First-principles data

When interstitial O in PoO2 (Fm-3m, cubic) is calculated with DD-RSH-CAM, the transition level above valence band (+4/+2) is 0.90 eV, the transition level below conduction band (+4/+2) is 1.93 eV, the transition level above valence band (+2/+1) is 0.95 eV, the transition level below conduction band (+2/+1) is 1.88 eV, the transition level above valence band (+1/0) is 0.95 eV and the transition level below conduction band (+1/0) is 1.87 eV. We ran r2SCAN on HfZr3N2 (P-3m1) and found that its plasma frequency is 3.05 eV, its rms Fermi velocity is 2.88 ×10⁵ m/s, its resistivity times mean free path is 16.9 ×10⁻¹⁶ Ω m², its lowest plasma frequency is 2.98 eV, its highest plasma frequency is 3.20 eV and its resistivity times mean free path along best axis is 14.7 ×10⁻¹⁶ Ω m².